Simulation summary

* GaMoO<sub>3</sub> (space group C2/c, no. 15): r2SCAN+U gap slope with pressure 16.7 meV/GPa, theoretical gap slope with log volume -2.44 eV, theoretical least direct gap slope with log volume -2.74 eV, log moment slope with log volume 0.27, hydrostatic bulk modulus 146 GPa
* Sc<sub>2</sub>Mn<sub>3</sub>Co (space group C2/m, no. 12): r²SCAN magnetisation 0.30 T, spin polarisation at Fermi level -4 %
* TbNiGa<sub>4</sub> (space group Cmcm, no. 63): r²SCAN field gradient Vzz (Ni) -1.72 ×10²¹ V/m², field gradient's asymmetry (Ni) 0.24, quadrupole coupling size (Ni) 6.74 MHz, highest NQR line (Ni) 3.40 MHz
* CaY<sub>2</sub>Te<sub>2</sub>Se<sub>2</sub> (space group P2/m, no. 10): r2SCAN+rVV10 electron mass (along b) 0.33 m_e, electron mass (at 6° from [101]) 0.34 m_e, electron mass (at 6° from [10−1]) 0.65 m_e
* NaTlCaCl<sub>6</sub> (space group P-31c, no. 163): r2SCAN+rVV10 mean Bader charge (Na) 0.89 e, mean Bader charge (Tl) 1.41 e, mean Bader charge (Ca) 1.60 e, mean Bader charge (Cl) -0.65 e
* Bi2SnS5 (space group P21/m): r²SCAN volume 28.3 Å³ per atom
* Hf<sub>3</sub>Te<sub>2</sub> (space group I4/mmm, no. 139): r²SCAN resistivity at 300 K (a) 43 μΩ cm, resistivity at 300 K (c) 480 μΩ cm
* dinickel boride (space group P-1, no. 2): r²SCAN interband ε2 (0.5 eV) 50, interband ε2 (0.75 eV) 43, interband ε2 (1 eV) 34, interband ε2 (1.25 eV) 28, interband ε2 (1.5 eV) 23, interband ε2 (2 eV) 18
* Cu<sub>12</sub>AuGa<sub>3</sub> (space group P4/mmm, no. 123): r²SCAN mean Bader basin volume (Cu) 11.8 Å³, mean Bader basin volume (Au) 18.0 Å³, mean Bader basin volume (Ga) 12.8 Å³
* tetragonal double perovskite Sr<sub>2</sub>GaSbO<sub>6</sub>, Ga-on-Sb antisite defect, growth conditions giving the lowest defect formation energy: r2SCAN with HSE06 band edges formation energy with Fermi level at valence band top (charge -1) 3.96 eV, formation energy with Fermi level at valence band top (charge -2) 5.28 eV
* Fr3Lu(PO4)2 (space group P-3m1), Mg on Lu's site, in the growth that favours it most: r2SCAN with HSE06 band edges (remark: further charges may be stable) formation energy with Fermi level at valence band top (charge 0) 1.84 eV, formation energy with Fermi level at valence band top (charge -1) 3.50 eV
* ferrous mercury thiocyanate (space group I-4, no. 82): r²SCAN bulk modulus 8 GPa